Calculated properties

With r2SCAN meta-GGA, we obtain for Cu2P in Fm-3m a unscreened plasma energy of free electrons of 7.00 eV, a lowest plasmon of 2.26 eV, a width of clear window above plasmon of 0.58 eV, a plasmonic quality −ε1/ε2 at 633 nm of 5.3, a sunlight absorbed by an opaque piece of 29 % and a daylight through a 10 nm film of 91 %.